* γ''-NbNi3 (I4/mmm), -1% uniaxial strain along [001]: PET-OMat-S (machine-learned potential) lowest ω<sub>opt</sub>(Γ) (< 0 if imaginary) 176.8 1/cm
* monoclinic ordered Zn<sub>0.25</sub>Cd<sub>0.75</sub>S<sub>0.25</sub>Se<sub>0.5</sub>Te<sub>0.25</sub> (Cm, #8), +3% uniaxial strain parallel to [010]: PET-OMat-S (machine-learned potential) lowest ω<sub>opt</sub>(Γ) (< 0 if imaginary) 33.44 1/cm
* rhombohedral ordered Mg<sub>0.4</sub>Zn<sub>0.6</sub>S<sub>0.2</sub>Se<sub>0.8</sub> (R3m, #160), ε<sub>biax</sub> = -1.6% in the (10-10) plane: PBEsol lowest ω<sub>opt</sub>(Γ) (< 0 if imaginary) 30.74 1/cm
* cubic Cd<sub>3</sub>GeN (Pm-3m, #221), cell parameters taken from Mg<sub>3</sub>GeN: PBEsol lowest ω<sub>opt</sub>(Γ) (< 0 if imaginary) -35.85 1/cm